MoSeS in P-6m2, at 300 K by r2SCAN+rVV10 → median group velocity of heat-carrying phonons along the direction of lowest thermal conductivity 1.5 km/s, median heat-carrier lifetime in the least thermally conductive direction 88 ps
Y2Rh3ZnGa4 in P-4m2 by r²SCAN → yttrium electric field gradient (V$_{zz}$) 5.79 ×10²¹ V/m², Y-site field-gradient asymmetry parameter 0.01, zinc electric field gradient (V$_{zz}$) 2.27 ×10²¹ V/m², Zn-site field-gradient asymmetry parameter 0.00, magnitude of the Zn quadrupole coupling constant 6.70 MHz, highest nuclear quadrupole resonance frequency of zinc 2.01 MHz
Ba1 F1 Te2 Y1 in P4/mmm by GGA-PBEsol → lowest q = 0 optical phonon frequency ν$_{opt}$ (minus sign if imaginary) 37.92 1/cm
Fe4 Pd7 Pt1 in P$\bar{1}$ by r²SCAN → size of the spin moment per iron atom with spin-orbit interaction included 3.38 μ_B, size of the spin moment per palladium atom with spin-orbit interaction included 0.33 μ_B, size of the spin moment per platinum atom with spin-orbit interaction included 0.33 μ_B, total spin magnetization with SOC 15.65 μB per formula unit
Ba2 Bi1 I2 K1 in P4/mmm by r2SCAN+rVV10 → net magnetic moment μ 0.00 μB per atom
Au1 Ba5 P1 in P2$_1$/m by r2SCAN+rVV10 → DOS at the Fermi level (SOC included) 0.48 per eV per atom
DyNbO4 in I41/a by r²SCAN (remark: elastically unstable) → single-crystal elastic constant C11 272 GPa, single-crystal elastic constant C12 132 GPa, single-crystal elastic constant C13 75.3 GPa, single-crystal elastic constant C33 227 GPa, single-crystal elastic constant C44 40.7 GPa, single-crystal elastic constant C66 5.7 GPa
F6 Mg2 V1 in P4$_2$/mnm by r2SCAN+U → Curie–Weiss temperature 0.46 K
Fe3 Sb2 Ti2 in R3m by r²SCAN → DOS at the Fermi level (SOC included) 0.20 per eV per atom
La$_2$SiO$_5$ (lanthanum monosilicate) in P2$_1$/c, holes by r2SCAN with spin–orbit coupling (remark: The holes are so heavy that they may hop rather than move in bands, which the calculation assumes) → Seebeck coefficient (1e+18 cm⁻³ doping, 900 K) 860 uV/K, Seebeck coefficient (1e+19 cm⁻³ doping, 900 K) 662 uV/K, Seebeck coefficient (1e+20 cm⁻³ doping, 900 K) 463 uV/K, Seebeck coefficient (1e+21 cm⁻³ doping, 900 K) 263 uV/K
V6Mn5Fe in Immm by r²SCAN → density ρ 6.63 g/cc
BaIn2Si3O10 in P21/m by r²SCAN → ratio of bulk modulus to shear modulus 2.25, longitudinal speed of sound 6.21 km/s, transverse elastic wave velocity v$_t$ 3.28 km/s, Debye sound velocity v$_D$ 3.67 km/s, characteristic Debye temperature Θ 467 K, minimum lattice thermal conductivity κ$_{min}$ 1.3 W/(m·K)
F6 Mg1 Ra2 in I4/mmm by HSE → theoretical E$_g$ (direct) 8.54 eV, theoretical E$_g$ (with SOC) 8.40 eV, theoretical smallest direct gap including spin–orbit coupling (SOC) 8.40 eV
CoTiF6 in R-3, at 300 K by r2SCAN+U → lattice heat conductivity 4.2 W/(m·K), isotopically pure κ$_{ph}$ 4.2 W/(m·K), lattice thermal conductivity at a grain size of 100 nm 3.6 W/(m·K), lattice thermal diffusivity α$_L$ 1.6 mm²/s, isochoric heat capacity per unit volume 2.61 MJ/(m³ K), mode-heat-capacity-weighted average anharmonic linewidth as a percentage of frequency 3.2
Ag1 F9 Na2 Rb3 in C2/m by r²SCAN → average Rb Bader charge 0.91 e, average Na Bader charge 0.90 e, average Ag Bader charge 1.71 e, average F Bader charge -0.69 e
InAl2Se3 in C2/m by PET-OMat-S+D3(BJ) (machine-learned potential) → volume 26.3 A^3/atom